Simulation summary

crystal, space group, system, method, remark, net magnetic moment μ [μB/atom], expt.
Cl5CuK3, Ibam, -, r2SCAN+rVV10, -, 0.11, -
RhS3Sb, R-3, -, vdW-DF3-opt2, -, 0.00, -
Fe5Si, P-62m, (0001) in-plane biaxial strain of -0.5%, PBEsol, -, 0.73, -
Ta2BeB2, P4/mbm, -, r2SCAN, -, 0.00, -
Pd8BiS, I4/mmm, -, r2SCAN+rVV10, -, 0.00, -
AgCo3Ru, R3m, -, MS1, -, 1.11, -
AsGe2La4, I-42d, -, r2SCAN, -, 0.09, -
BaO6RuScSr, F-43m, -, PBEsol, not the ground state, 0.26, -
Cl4CuRb2, Cmce, -, vdW-DF3-opt2, in its own antiferromagnetic order, 0.00, -
Ag2Br8CsOs, P-1, -, r2SCAN+rVV10, -, 0.00, -
MoRhTe4, Pmn21, -, r2SCAN+D4, the magnetic order is undecided, 0.17, -
Cu3Dy2Ga, Cm, -, r2SCAN, 4f moments left out, 0.00, -
β-BFe, Pnma, -, rev-vdW-DF2, -, 0.57, saturation moment per atom 0.56 μB (extrapolated to 0 K)
Br12OsTe2, C2/m, -, HSE12s, -, 0.13, -
B2Ni3O6, Pnnm, -, r2SCAN, -, 0.00, -
AlF6MnNa, P-31c, -, r2SCAN+U, -, 0.00, -
Fe3Ni2O8Rh, C2/m, -, r2SCAN+U, -, 0.07, -
Hf3N4Na, C2/m, -, r2SCAN, -, 0.00, -
AlCo3Fe5Nb3, P3m1, -, r2SCAN, -, 1.16, -
Ba2PtSe, P63/mmc, -, r2SCAN+rVV10, -, 0.00, -
VPt3, Pm-3m, +3% uniaxial strain along [001], r2SCAN+rVV10, -, 0.33, "unstrained VPt3 (Cu3Au type, Pm-3m): saturation moment per atom 0.0253 μB (atomically ordered)"
Co8HfMnTi2, R3m, -, r2SCAN, -, 1.10, -
Tc2Os3C, P-3m1, -, r2SCAN, -, 0.00, -
Cu3O2Cl2, P-1, -, r2SCAN+rVV10, -, 0.00, -
AlIn3Mn6Sn2Zr, P-6m2, -, PBEsol, -, 0.94, -
Ti2Co, Cmcm, -, r2SCAN, -, 0.01, -
CoRu3, P-3m1, -, r2SCAN, the magnetic order is undecided, 0.45, -
FeRh2Pt, P4/mmm, -, r2SCAN, -, 1.06, -
Ta2Si, I4/mcm, -, r2SCAN, -, 0.00, -
Pt2S6V, C2/m, with the lattice vectors of SnPt2S6, r2SCAN, -, 0.12, -
Mn2NNaS, P4mm, -, r2SCAN, -, 0.00, -
GdMnO8Sb2, P2, -, PBEsol, -, 0.92, -